Calculated properties

With DFT-r2SCAN, we obtain for monoclinic Na2FeTeO6 [No. 14] a largest local moment of 3.12 μ_B, a magnetisation μ0M of 0.00 T and an energy of the lowest non-ferromagnetic order relative to the ferromagnetic state of -56 meV per magnetic atom.
With r2SCAN+rVV10, we obtain for δ-ZnCl2 a net spin moment of 0.00 Bohr magnetons per atom.